At the rVV10 level, Mo4S2Te5Se [Pm] shows a unit cell volume (12 atoms) of 287.5 Å³.
According to rigid-ion Morse (force field), Ba2Zr7O16 [R-3] has a volume of the unit cell (hexagonal axes, 75 atoms) of 1002 Å³.
According to r2SCAN+rVV10, C18H14Te [C2/c] has a unit cell volume of 1360 Å³ and a number of formula units Z of 4.
At the r2SCAN level, CsMoP2Te7 [C2] shows a unit cell volume (Z = 2) of 853.2 Å³.
At the r2SCAN+rVV10 level, C13H15N3O3 [Cc] shows a unit cell volume (136 atoms) of 1164 Å³.
At the r2SCANh level, CaThH6 [P4/mmm] shows a conventional cell volume (8 atoms) of 76.88 Å³.
At the r2SCAN level, ZrAgIn2 [P4/mmm] shows a unit cell volume of 83.08 Å³ and a number of formula units Z of 1.
According to HSE06, CdHg2ZnS4 [Fmm2] has a volume of the unit cell of 776.0 Å³ and a number of formula units Z of 4.
According to PBEsol, Mn2Ni3 [C2/m] has a cell volume V of 104.0 Å³, a number of formula units Z of 2 and a volume per atom of 10.40 Å³.
According to MACE-MPA-0 (machine-learned potential), BaMgCu2Si2 [P-3m1] has a conventional cell volume of 120.8 Å³, a number of atoms in the cell of 6 and a volume per atom of 20.13 Å³.
At the PBE level, Pb4HgSnS6 [P-3m1] shows a volume of the conventional unit cell of 309.2 Å³, a number of atoms in the cell of 12 and a volume per atom of 25.77 Å³.
At the r2SCAN+rVV10 level, chalcopyrite LiInSe2 shows a volume of the unit cell of 413.4 Å³ and a number of formula units Z of 4.